With PET-OMat-S (machine-learned potential), we obtain for TiFePt2 (I4/mmm) a lowest zone-center optical phonon frequency (negative if imaginary) of 94.19 1/cm. With HSE06 with spin–orbit coupling, we obtain for p-type transport in alpha-AlF3 (remark: The holes are so heavy that they may hop rather than move in bands, which the calculation assumes) a thermopower S with 1e+18 carriers/cm³ at 300 K of 808 uV/K, a thermopower S with 1e+19 carriers/cm³ at 300 K of 609 uV/K, a thermopower S with 1e+20 carriers/cm³ at 300 K of 413 uV/K and a thermopower S with 1e+21 carriers/cm³ at 300 K of 230 uV/K. With r²SCAN, we obtain for CaNi4Ge6 (I-42m) a main component Vzz of the EFG tensor at Ca of 3.38 ×10²¹ V/m², an electric field gradient asymmetry η at the calcium nucleus of 0.00, a magnitude of e²qQ/h at the Ca site of 3.34 MHz, a maximum calcium nuclear quadrupole resonance (NQR) frequency of 0.715 MHz, a main component Vzz of the EFG tensor at Ni of -1.48 ×10²¹ V/m² and an electric field gradient asymmetry η at the nickel nucleus of 0.50. With r²SCAN, we obtain for Ca3Sc4O9 (Amm2) a D_calc of 3.80 g cm⁻³, an energy relative to competing phases of 30 meV atom⁻¹ and a cohesive energy of the solid of 6.60 eV per atom.